With r2SCAN+rVV10, we obtain for K3Ce3TiS8 in R-3m an intraband plasma frequency of 0.35 eV, a Fermi velocity v_F (rms) of 0.54 ×10⁵ m/s, a ρ_0λ product of 342 ×10⁻¹⁶ Ω m², a lowest free-carrier plasma energy of 0.11 eV, a maximum Drude plasma frequency of 0.42 eV and a ρλ product along the best axis of 240 ×10⁻¹⁶ Ω m².

Calculations on SrPt2Cd4 in P42/mnm with r2SCAN meta-GGA yield an intraband plasma frequency of 5.33 eV, a Fermi velocity v_F (rms) of 8.59 ×10⁵ m/s, a ρ_0λ product of 15.5 ×10⁻¹⁶ Ω m², a lowest free-carrier plasma energy of 4.89 eV, a maximum Drude plasma frequency of 6.13 eV and a ρλ product along the best axis of 11.6 ×10⁻¹⁶ Ω m².

Calculations on Ta3GaSi in Cmmm with r2SCAN meta-GGA yield an intraband plasma frequency of 3.12 eV, a Fermi velocity v_F (rms) of 4.46 ×10⁵ m/s, a ρ_0λ product of 24.5 ×10⁻¹⁶ Ω m², a lowest free-carrier plasma energy of 2.88 eV, a maximum Drude plasma frequency of 3.25 eV and a ρλ product along the best axis of 24.0 ×10⁻¹⁶ Ω m².

With r2SCAN meta-GGA, we obtain for Ca2ZnIn3 in Pmm2 an intraband plasma frequency of 5.30 eV, a Fermi velocity v_F (rms) of 8.45 ×10⁵ m/s, a ρ_0λ product of 15.7 ×10⁻¹⁶ Ω m², a lowest free-carrier plasma energy of 3.86 eV, a maximum Drude plasma frequency of 7.28 eV and a ρλ product along the best axis of 9.03 ×10⁻¹⁶ Ω m².

Calculations on Ti2Mo4Al3C3 in C2/c with r2SCAN meta-GGA yield an intraband plasma frequency of 3.10 eV, a Fermi velocity v_F (rms) of 3.40 ×10⁵ m/s, a ρ_0λ product of 18.3 ×10⁻¹⁶ Ω m², a lowest free-carrier plasma energy of 2.07 eV, a maximum Drude plasma frequency of 3.64 eV and a ρλ product along the best axis of 14.1 ×10⁻¹⁶ Ω m².

With r2SCAN meta-GGA, we obtain for Co3Ni2 in R-3m an intraband plasma frequency of 7.08 eV, a Fermi velocity v_F (rms) of 5.10 ×10⁵ m/s, a ρ_0λ product of 6.28 ×10⁻¹⁶ Ω m², a lowest free-carrier plasma energy of 6.20 eV, a maximum Drude plasma frequency of 7.49 eV and a ρλ product along the best axis of 5.21 ×10⁻¹⁶ Ω m².

Calculations on TiCuZn6 in P4/mmm with r2SCAN meta-GGA yield an intraband plasma frequency of 5.18 eV, a Fermi velocity v_F (rms) of 6.77 ×10⁵ m/s, a ρ_0λ product of 13.5 ×10⁻¹⁶ Ω m², a lowest free-carrier plasma energy of 3.85 eV, a maximum Drude plasma frequency of 5.74 eV and a ρλ product along the best axis of 11.4 ×10⁻¹⁶ Ω m².

With r2SCAN meta-GGA, we obtain for LaNi3 in R-3m an intraband plasma frequency of 4.38 eV, a Fermi velocity v_F (rms) of 3.72 ×10⁵ m/s, a ρ_0λ product of 10.6 ×10⁻¹⁶ Ω m², a lowest free-carrier plasma energy of 2.69 eV, a maximum Drude plasma frequency of 5.01 eV and a ρλ product along the best axis of 8.14 ×10⁻¹⁶ Ω m².

Calculations on Y4SiAsSe2 in P2/m with r2SCAN meta-GGA yield an intraband plasma frequency of 3.76 eV, a Fermi velocity v_F (rms) of 7.65 ×10⁵ m/s, a ρ_0λ product of 26.7 ×10⁻¹⁶ Ω m², a lowest free-carrier plasma energy of 3.63 eV, a maximum Drude plasma frequency of 3.83 eV and a ρλ product along the best axis of 25.7 ×10⁻¹⁶ Ω m².

With r2SCAN meta-GGA, we obtain for Pt2FeAl in P4/mmm an intraband plasma frequency of 4.69 eV, a Fermi velocity v_F (rms) of 5.92 ×10⁵ m/s, a ρ_0λ product of 14.3 ×10⁻¹⁶ Ω m², a lowest free-carrier plasma energy of 4.65 eV, a maximum Drude plasma frequency of 4.79 eV and a ρλ product along the best axis of 13.9 ×10⁻¹⁶ Ω m².

Calculations on Li3PmBi2 in P-3m1 with r2SCAN meta-GGA yield an intraband plasma frequency of 0.54 eV, a Fermi velocity v_F (rms) of 3.13 ×10⁵ m/s, a ρ_0λ product of 576 ×10⁻¹⁶ Ω m², a lowest free-carrier plasma energy of 0.43 eV, a maximum Drude plasma frequency of 0.71 eV and a ρλ product along the best axis of 397 ×10⁻¹⁶ Ω m².

With r2SCAN meta-GGA, we obtain for Ti2Ta2Mo3 in C2/m an intraband plasma frequency of 4.26 eV, a Fermi velocity v_F (rms) of 3.32 ×10⁵ m/s, a ρ_0λ product of 10.0 ×10⁻¹⁶ Ω m², a lowest free-carrier plasma energy of 3.84 eV, a maximum Drude plasma frequency of 4.70 eV and a ρλ product along the best axis of 8.37 ×10⁻¹⁶ Ω m².